We ran r2SCAN on Ba2Pd4SnGe3 (space group P-4m2) (remark: metallic, and in good metals electrons carry most of the heat) and found that its bulk/shear modulus ratio is 3.13, its speed of longitudinal sound waves is 3.81 km s⁻¹, its S-wave velocity VS is 1.80 km s⁻¹, its average sound velocity is 2.03 km s⁻¹, its T_Debye is 216 K and its minimum lattice thermal conductivity κ_min is 0.53 W/(m·K).
When an Asᵢ center in Mg₂AsN₃ (space group Cmc2₁, orthorhombic) (chemical potential limit: equilibrium with host decomposition phases) is calculated with r2SCAN with HSE06 band edges (remark: further charges may be stable), the charge-state +3 formation energy (EF at the VB maximum) is 1.04 eV, the charge-state +2 formation energy (EF at the VB maximum) is 2.77 eV, the charge-state +1 formation energy (EF at the VB maximum) is 4.43 eV and the charge-state 0 formation energy (EF at the VB maximum) is 7.41 eV.
When Pb₂I₃Br (space group P6₃mc, hexagonal) is calculated with r2SCAN with spin–orbit coupling, the magnitude of the valence-band spin splitting is 3 meV, the linear spin-splitting coefficient for holes is 0.11 eV Å, the conduction-band spin splitting is 16 meV and the conduction band spin splitting parameter αc is 0.46 eV Å.
When FeNbTe₃ (space group P2₁/m, monoclinic) (start: HSE06) is calculated with spin-polarised G₀W₀@HSE06 (with r2SCAN+U's spin-orbit coupling added), the splitting between majority- and minority-spin CBMs (HSE06-based G0W0, SOC included) is 0.00 eV and the HSE06+G0W0+SOC energy of the lowest empty d level relative to the conduction band minimum is 0.00 eV.
We ran PBEsol on Co₂PdNi₄ (space group R3m, rhombohedral) and found that its atomic volume is 11.1 Å³ per atom.
We ran r2SCAN on Ba₄Sr₅Zn₂ (space group P2/m, monoclinic) and found that its Fermi-level density of states is 0.69 per eV per atom.
When HfZr₈Co₂ (space group P-1, triclinic) is calculated with r2SCAN, the ħω_p is 1.98 eV, the Fermi velocity vF (rms) is 1.85 ×10⁵ m/s, the ρλ is 25.1 ×10⁻¹⁶ Ω m², the smallest principal plasma frequency is 1.80 eV, the largest principal plasma frequency is 2.20 eV and the electrical resistivity times electron mean free path (ρ·λ) for transport along the best axis is 21.0 ×10⁻¹⁶ Ω m².
We ran r2SCAN on NiRu4P3 (space group P63mc) and found that its ħω_p is 4.40 eV, its Fermi velocity vF (rms) is 4.97 ×10⁵ m/s, its ρλ is 13.2 ×10⁻¹⁶ Ω m², its smallest principal plasma frequency is 3.28 eV, its largest principal plasma frequency is 4.87 eV and its electrical resistivity times electron mean free path (ρ·λ) for transport along the best axis is 10.9 ×10⁻¹⁶ Ω m².